1. VB4 [Immm]: r²SCAN shear modulus 247 GPa, Young's modulus 565 GPa
2. Fe5SiB2 [I4/mcm]: r²SCAN vibrational free energy (50 K) 59 meV/atom, vibrational free energy (100 K) 58 meV/atom, vibrational free energy (200 K) 50 meV/atom, vibrational free energy (298 K) 34 meV/atom, vibrational free energy (600 K) -55 meV/atom, vibrational free energy (1000 K) -228 meV/atom
3. Fd-3m Ge(111) on Pnma SnS(100): r2SCAN+rVV10 with HSE06 band edges valence offset (film less substrate) 0.683 eV, conduction offset (film less substrate) 0.125 eV
4. Pt3Co4Fe [Immm]: r²SCAN states at the Fermi level per eV per atom of its element (Fe 3d) 0.53, states at the Fermi level per eV per atom of its element (Co 3d) 0.78, states at the Fermi level per eV per atom of its element (Pt 5d) 0.26
5. GaAu2AsSe4 [I-4]: HSE06 calculated band gap 0.9 eV
6. SnLiS2 [R-3m], Li_i^0 center, 28-atom simulation cell, with respect to the elemental phases: SG4 formation energy -0.8 eV
7. Sn3Rh2Ti3 [P-62m]: r²SCAN (remark: metallic, and in good metals electrons carry most of the heat) bulk over shear modulus 2.11, longitudinal sound speed 5.14 km/s, transverse sound speed 2.77 km/s, mean sound speed 3.09 km/s, Debye temperature 352 K, minimum lattice thermal conductivity 0.87 W/(m K)
8. CuPd3 [Pmm2]: PET-OMAD-S (machine-learned potential) volume 14 Å³ per atom